First-principles data

crystal; space group; case; functional; remark; result
Zr₃Pd₃ZnIn₂; Amm2; -; r2SCAN; -; "real relative permittivity (n² − k²) at 633 nm 3.8; imaginary part of the dielectric function at 633 nm 26"
Ca5Mg4Ag; P4/mmm; -; r2SCAN; -; calculated E_g 0.00 eV
CeNd₂PmN₄; P2/m; -; r2SCAN; -; volume per atom 16.7 Å³ per atom
Mo₃ReO₁₂; P1; -; r²SCAN+U; -; bulk modulus B_0 39 GPa
half-Heusler ZrNiGe; F-43m; -; r2SCAN; signs depend on the cell's orientation; piezoelectric polarisation per unit strain, e14 0.49 C/m2
Mg₂Ru₅SiP₂; P4/mbm; -; r2SCAN; -; "mean Bader basin volume V_Bader of Mg 5.5 Å³; mean Bader basin volume V_Bader of Ru 18.2 Å³; mean Bader basin volume V_Bader of Si 12.1 Å³; mean Bader basin volume V_Bader of P 12.7 Å³"
La₃SnO; Pm3̄m; (001) biaxial strain, ε = +0.8%; r2SCAN; without LO-TO splitting; ω_max(Γ) 342 cm^-1
BiGeSbO₆; P3̄1c; for T = 300 K; r2SCAN; -; "κ_L,a 6.9 W m-1 K-1; lattice thermal conductivity along [010] 6.9 W m-1 K-1; κ_lat (c axis) 4.9 W m-1 K-1"